FeO [P4_2/m] was studied in r2SCAN+U, where its unit cell volume equals 201.1 Å³ and its number of formula units Z equals 6.

Within DFT-PBEsol, BaNiZn [P-6m2] is found to have a unit cell volume (3 atoms) of 70.67 Å³.

Ba6B14O27 [C2] was studied in DFT-r2SCAN, where its unit cell volume equals 1295 Å³ and its number of formula units Z equals 2.

CsRu4GaAl2Ge [P4/nmm] was studied in r2SCAN+rVV10, where its unit cell volume equals 320.8 Å³ and its number of formula units Z equals 2.

Within DFT-r2SCAN, LiSm2CuO2Se2 [P-4m2] is found to have a unit cell volume (8 atoms) of 137.9 Å³ and a volume per atom of 17.24 Å³.

ZrNbZn6 [P4/mmm] was studied in optB86b-vdW, where its unit cell volume (Z = 1) equals 125.7 Å³.

Ba3CaGe2O8 [P-3m1] was studied in DFT-PBEsol, where its unit cell volume equals 224.4 Å³ and its number of formula units Z equals 1.

C [Fd-3m] was studied in DFT-PBEsol, where its unit cell volume equals 44.88 Å³ and its number of atoms in the cell equals 8.

NbPt5 [P2/m] was studied in DFT-HSE06, where its unit cell volume equals 92.38 Å³, its number of formula units Z equals 1 and its volume per atom equals 15.40 Å³.

Within PET-MAD-S 1.6 (machine-learned potential), Al4As3P [Pm] is found to have a unit cell volume of 178.5 Å³ and a number of atoms in the cell of 8.

Ba3GeP4 [Pnma] was studied in r2SCAN+rVV10, where its unit cell volume (Z = 4) equals 891.2 Å³ and its volume per atom equals 27.85 Å³.

Within DFT-r2SCAN, Ir5ZnIn2B2 [P4/mbm] is found to have a unit cell volume (Z = 2) of 270.2 Å³ and a volume per atom of 13.51 Å³.

Lu2O3 [R-3] was studied in DFT-PBEsol, where its unit cell volume (hexagonal axes, Z = 6) equals 427.4 Å³.

Within DFT-r2SCAN, PbMg4GeV2O12 [I-42d] is found to have a unit cell volume (Z = 4) of 946.4 Å³ and a volume per atom of 11.83 Å³.

Rb2K2AuBr2Cl [P2/m] was studied in PET-OMAD-S (machine-learned potential), where its unit cell volume (8 atoms) equals 294.3 Å³.

GaTiF6 [P-1] was studied in r2SCAN+U, where its unit cell volume equals 100.2 Å³, its number of formula units Z equals 1 and its volume per atom equals 12.53 Å³.

HfNi4As2 [P4_2/mnm] was studied in DFT-r2SCAN, where its unit cell volume equals 182.3 Å³ and its number of atoms in the cell equals 14.

YbCoGa5 [P4/mmm] was studied in DFT-r2SCAN, where its unit cell volume equals 115.8 Å³ and its number of formula units Z equals 1.

K3B6O10Br [R3m] was studied in DFT-r2SCAN, where its unit cell volume (hexagonal axes) equals 784.8 Å³ and its number of formula units Z equals 3.

Pt2AuCu [P4mm] was studied in EAM (force field), where its unit cell volume equals 58.28 Å³ and its number of atoms in the cell equals 4.

Within LDA+SOC, Sr6IrO [P-31m] is found to have a unit cell volume (8 atoms) of 290.9 Å³.

Zr2Ru3Sb2 [R3m] was studied in DFT-r2SCAN, where its unit cell volume (hexagonal axes, Z = 3) equals 385.8 Å³.

Within DFT-PBEsol, In2Ge2Ga2Te5Se [Amm2] is found to have a unit cell volume of 623.1 Å³ and a number of formula units Z of 2.

Within DFT-r2SCAN, Sr2HfPbO6 [Fm-3m] is found to have a unit cell volume of 578.2 Å³ and a number of atoms in the cell of 40.

Within r2SCAN+rVV10, C4H10I3NOPb [P2_12_12_1] is found to have a unit cell volume of 1160 Å³ and a number of formula units Z of 4.

KLiMgSi [F-43m] was studied in DFT-r2SCAN, where its unit cell volume (Z = 4) equals 339.8 Å³ and its volume per atom equals 21.24 Å³.

Within B3LYP, orthorhombic TiPd martensite is found to have a unit cell volume (4 atoms) of 64.48 Å³.

Within DFT-r2SCAN, Sc2IrO6 [P4_2/mnm] is found to have a unit cell volume (Z = 2) of 210.1 Å³.

Within DFT-r2SCAN, HfV2Al3In [Fmm2] is found to have a unit cell volume (28 atoms) of 459.5 Å³.

Within r2SCAN+U, CuFeF6 [P4_2/n] is found to have a unit cell volume (Z = 4) of 396.2 Å³.

Within DFT-r2SCAN, NaLi3Zr2Se6 [C2] is found to have a unit cell volume of 519.6 Å³ and a number of formula units Z of 2.

Within DFT-r2SCAN, CaNi3AlB [P6/mmm] is found to have a unit cell volume of 155.3 Å³ and a number of formula units Z of 2.